r²SCAN+rVV10 run on Rb2NaLiSe2 (space group Ibam, orthorhombic) finished: E_f = -1.34 eV/atom
GAM run on CoNiPdInSb (space group Pmc2_1, orthorhombic), 2:2 superlattice (remark: doubtful: it includes the strain energy of another functional's geometry) finished: E_f = -0.08 eV/atom
DFT (PBEsol) run on DyPtSi3 (space group I4mm, tetragonal) finished: E_f = -0.85 eV/atom
hybrid DFT (HSE06) run on ScFe2Pt9 (space group P4/mmm, tetragonal) (remark: not the ground state) finished: E_f = -0.72 eV/atom
DFT (r2SCAN) run on NaLi2CuF6 (space group R3) finished: E_f = -2.57 eV/atom
DFT (r2SCAN) run on CsBaSbF6 (space group P3) finished: E_f = -3.19 eV/atom
RPA@PBEsol run on ScIrFeB2 (space group I-4m2, tetragonal) (remark: doubtful: it includes the strain energy of another functional's geometry) finished: E_f = -0.57 eV/atom
WC run on Ca2Pb3O8 (space group C2/m, monoclinic) (remark: doubtful: it includes the strain energy of another functional's geometry) finished: E_f = -1.68 eV/atom
r²SCAN+rVV10 run on RbK3Np2Se6 (space group C2/m) finished: E_f = -1.58 eV/atom
DFT (r2SCAN) run on SrGaN (space group P4/nmm, tetragonal) finished: E_f = -0.72 eV/atom
r²SCAN-L run on YSc2GaC (space group P4/mmm, tetragonal) finished: E_f = -0.69 eV/atom
DFT (PBEsol) run on HfAuAl (space group P-6m2, hexagonal) finished: E_f = -0.58 eV/atom